First-principles data

Q: What does r2SCAN meta-GGA give for cubic intermetallic TaW (space group Fd-3m) (wavelength: 633, thickness: 10)?
A: The ratio of the second-greatest to the greatest of the three principal plasma energies is 1, the reflectance at 633 nm is 56 %, the plasmonic quality −ε1/ε2 at 633 nm is 0.03, the lightness L* is 79, the redness a* is 0.00 and the yellowness b* is 2.

Q: What does r2SCAN meta-GGA give for orthorhombic intermetallic HfBi (space group Cmcm)?
A: The ratio of the second-greatest to the greatest of the three principal plasma energies is 1, the share of sunlight that a flat surface absorbs is 48 %, the transmittance of daylight through a film 10 nm thick is 21 %, the plasmonic quality −ε1/ε2 at 633 nm is 0.00, the reflectance at 633 nm is 52 % and the contrast of the reflectance between polarisations at 633 nm is 5 points.

Q: What does r2SCAN+rVV10 give for InSn5Sb6 (space group P3m1)?
A: The ratio of the second-greatest to the greatest of the three principal plasma energies is 1, the share of sunlight that a flat surface absorbs is 19 %, the transmittance of daylight through a film 10 nm thick is 12 %, the plasmonic quality −ε1/ε2 at 633 nm is 1.16, the reflectance at 633 nm is 82 % and the contrast of the reflectance between polarisations at 633 nm is 1 points.